Simulation summary

Task: estimate the HSE result for TaSn(001) [#198] (13.5 Å thick).
Answer: E_vac − E_F 4.17 eV

Task: estimate the r²SCAN result for U3Fe2Si7 [#65].
Answer: maximum spin moment within an atomic sphere 2.16 μB